Simulation summary

We ran DFT (r2SCAN) on BiGaIr2S6 (P21/m) and found that its formation energy per atom is -0.57 eV/atom.
We ran r2SCAN with HSE06 band edges on Ga on Ti's site in Ag2TiF6 (P42/mnm) (remark: further charges may be stable) and found that its zero-phonon transition energy for electron capture by the q = 0 defect is 2.46 eV, its relaxation energy for electron capture in charge state 0 is 1.03 eV, its mean phonon energy ħω for electron capture at q = 0 is 49 meV, its Huang–Rhys factor (lower bound) for electron capture in the 0 charge state is 21.2, its classical energy barrier to non-radiative electron capture by the defect in charge state 0 is 0.50 eV and its vertical emission energy for radiative electron capture by the 0 state is 1.43 eV.